crystal, space group, case, method, result
rhombohedral Nb24Al27Co, R-3m, -, HSEsol, density of states within about 0.4 eV of the Fermi level 0.445 states/eV per atom
tetragonal PtNi6Cu, P4/mmm, -, HSE06, density of states within about 0.4 eV of the Fermi level 0.384 states/eV per atom; spin polarisation near the Fermi level -44.94 %; largest spin moment on one atom 1.043 μB
B2 ruthenium aluminide, Pm-3m, -, WC, density of states within about 0.4 eV of the Fermi level 0.771 states/eV per atom
tetragonal TiPt6Zn, P4/mmm, -, WC, density of states within about 0.4 eV of the Fermi level 0.592 states/eV per atom
monoclinic TaNb3BC3, Cm, -, HSE06, density of states within about 0.4 eV of the Fermi level 0.259 states/eV per atom; highest zone-centre vibration of the computed cell 671.2 cm⁻¹
Ru2Rh4InGa5, I4/mmm, -, r2SCAN, density of states within about 0.4 eV of the Fermi level 0.307 states/eV per atom; highest zone-centre vibration of the computed cell 250.2 cm⁻¹; energy of mixing from RuRh2Ga3 and RuRh2In3 in the P4/mmm structure 23.05 meV/atom
RuCo4Cu9, P-6m2, -, HSE12s, density of states within about 0.4 eV of the Fermi level 0.366 states/eV per atom; spin polarisation near the Fermi level -34.69 %; largest spin moment on one atom 2.330 μB
tetragonal Zr4PtSi, P4/mcc, "Ta replacing Zr, with 12.5% tantalum", r2SCAN, density of states within about 0.4 eV of the Fermi level 0.827 states/eV per atom